Computed values

[r2SCAN with HSE06 band edges] Al7BN8 (Cm), Zr on Al's site, site 4b at 0.34 0.24 0.17: number of unpaired electrons in the +1 charge state = 0.00, number of unpaired electrons in the 0 charge state = 1, number of unpaired electrons in the -1 charge state = 0.00